Sr$_{15}$Pd$_5$O$_{24}$ (C2)
functional: r2SCAN meta-GGA
distance to the next valence band of its spin: 0.02 eV

YAlO$_3$(100)/Y$_2$O$_3$(110) interface, lattice match 2
functional: r2SCAN+rVV10 with HSE06 band edges
valence offset (film less substrate): -0.555 eV
conduction offset (film less substrate): 1.12 eV

YAgBi$_2$ (P4/nmm)
functional: r2SCAN+rVV10
electrons per atom (filled shells, Y 4d): 2.1
band centre from the Fermi level (filled shells, Y 4d): -2.41 eV
electrons per atom (filled shells, Ag 4d): 9.8
band centre from the Fermi level (filled shells, Ag 4d): -4.98 eV
electrons per atom (filled shells, Bi 6s): 1.7
band centre from the Fermi level (filled shells, Bi 6s): -11.13 eV

monoclinic HfO2 (P21/c), Mg on Hf's site, in the growth that favours it most
functional: r2SCAN with HSE06 band edges
remark: further charges may be stable
formation energy with Fermi level at valence band top (charge 0): 3.52 eV
formation energy with Fermi level at valence band top (charge -1): 4.42 eV
formation energy with Fermi level at valence band top (charge -2): 5.74 eV

Mn$_2$Au$_8$Zn (C2/m)
functional: r2SCAN meta-GGA
plasma frequency: 4.85 eV
rms Fermi velocity: 7.66 ×10⁵ m/s
resistivity times mean free path: 16.9 ×10⁻¹⁶ Ω m²
lowest plasma frequency: 4.24 eV
highest plasma frequency: 5.13 eV
resistivity times mean free path along best axis: 15.1 ×10⁻¹⁶ Ω m²

LaOsSi3 (I4mm)
functional: PBEsol + SOC
electron phonon coupling lambda: 0.45
three lowest branches share of lambda: 22 %
superconducting temperature: 0.89 K
superconducting temperature anisotropic: 1.1 K
superconducting temperature by McMillan's formula: 1.0 K
superconducting temperature by Allen and Dynes formula: 1.1 K

LaNb$_3$O$_9$ (C2)
functional: r2SCAN meta-GGA
remark: signs depend on the cell's orientation
second-harmonic coefficient (d22): -15.2 pm/V
second-harmonic coefficient (d23): -6.26 pm/V
second-harmonic coefficient (d16): -4.61 pm/V
second-harmonic coefficient (d14): -0.61 pm/V

pyrochlore Y$_2$Ti$_2$O$_7$(100) surface, terminated by a half-occupied layer of Y$_2$Ti$_2$ over O, from the bulk band edges
functional: r2SCAN meta-GGA
surface electron affinity: 3.4 eV

C8H4IO3Re (P212121)
functional: r2SCAN+rVV10
formation energy: -0.2 eV per atom

Co$_2$(OH)$_3$Cl(110) surface (C2/m), terminated by a half-occupied layer of Co over H, from the bulk band edges
functional: r2SCAN+U
surface electron affinity: 3.4 eV

In$_2$B$_2$NAs$_3$ (Amm2), pressurized to 9 GPa
functional: HSE06 hybrid DFT
volume: 16 Å³ per atom

NaMnBr$_3$ (Ama2)
functional: r2SCAN+U+rVV10 shifted to the HSE06 gap
refractive index at 589 nm (along a): 1.75
refractive index at 589 nm (along b): 1.73
refractive index at 589 nm (along c): 1.77

LaCoCuGe$_2$ (I$\bar{4}$m2)
functional: r2SCAN + SOC
spin magnetisation: 0.22 T

Hg$_2$CdTe$_3$ (Cmc2$_1$)
functional: HSE06 hybrid DFT
theoretical band gap: 0.5 eV

K6Ag6BrF23 (Fmm2)
functional: HSE06 hybrid DFT
theoretical band gap: 2.2 eV

BaCuNpSe$_4$ (P2$_1$/m)
functional: r2SCAN+rVV10
formation energy: -1.5 eV per atom

Ba$_3$Hf$_2$TiO$_9$ (P$\bar{3}$m1), 600 K
functional: r2SCAN meta-GGA
frequency below which heat is carried (50%): 77 cm-1
frequency below which heat is carried (90%): 271 cm-1

RbNaOs$_2$O$_8$ (C2/m)
functional: r2SCAN meta-GGA
distance to the next valence band of its spin: 0.00 eV

CON$_2$S$_2$ (C2/c)
functional: HSE06+D3
volume: 17 Å³ per atom

Sc$_{13}$Os$_3$Br$_{16}$ (Pnnm), Mössbauer hyperfine parameters of 189Os
functional: r2SCAN+rVV10
mean isomer shift against a source of ¹⁸⁹Ir: -1.84 mm/s

CsCdHSe2 (Cmme)
functional: r2SCAN+rVV10
volume: 27 Å³ per atom

antifluorite Mg$_2$Si
functional: RPBE
longitudinal speed of sound: 7.57 km/s
transverse speed of sound: 4.79 km/s
Debye temperature: 559 K
experiment: Debye temperature 450 K (300 K)

Na$_3$Sr$_2$PaO$_6$ (C2/m)
functional: r2SCAN + SOC
valence spin splitting: 0.00 meV
valence spin splitting coefficient α: 0.00 eV Å
conduction spin splitting: 0.00 meV
conduction spin splitting coefficient α: 0.00 eV Å

LaSiBO$_5$ (P3$_1$)
functional: r2SCAN meta-GGA
bulk over shear modulus: 2.17
longitudinal sound speed: 7.19 km/s
transverse sound speed: 3.84 km/s
mean sound speed: 4.29 km/s
Debye temperature: 565 K
minimum lattice thermal conductivity: 1.6 W/(m K)